First-principles data

Pd2AgB [R3m, #160]; r2SCAN meta-GGA; EFG tensor eigenvalue V_zz for Ag: -4.56 ×10²¹ V/m²; quadrupole asymmetry parameter for silver: 0.00; EFG tensor eigenvalue V_zz for B: 0.22 ×10²¹ V/m²; quadrupole asymmetry parameter for boron: 0.00; B NQCC (absolute value): 0.220 MHz; max. NQR freq. (B): 0.110 MHz
CoSn2Br6 [C2/c, #15]; r²SCAN+U+rVV10; EFG tensor eigenvalue V_zz for Co: -1.80 ×10²¹ V/m²; quadrupole asymmetry parameter for cobalt: 0.59; Co NQCC (absolute value): 18.3 MHz; max. NQR freq. (Co): 3.77 MHz; EFG tensor eigenvalue V_zz for Sn: -8.61 ×10²¹ V/m²; quadrupole asymmetry parameter for tin: 0.08
BaMgPdGa2 [Imm2, #44]; r2SCAN meta-GGA; EFG tensor eigenvalue V_zz for Ba: -5.82 ×10²¹ V/m²; quadrupole asymmetry parameter for barium: 0.92; Ba NQCC (absolute value): 33.2 MHz; max. NQR freq. (Ba): 18.8 MHz; EFG tensor eigenvalue V_zz for Mg: 0.95 ×10²¹ V/m²; quadrupole asymmetry parameter for magnesium: 0.21
La2Pd2Al [P4/mbm]; r2SCAN meta-GGA; EFG tensor eigenvalue V_zz for La: 5.84 ×10²¹ V/m²; quadrupole asymmetry parameter for lanthanum: 0.86; La NQCC (absolute value): 29.1 MHz; max. NQR freq. (La): 5.74 MHz; EFG tensor eigenvalue V_zz for Pd: 13.0 ×10²¹ V/m²; quadrupole asymmetry parameter for palladium: 0.78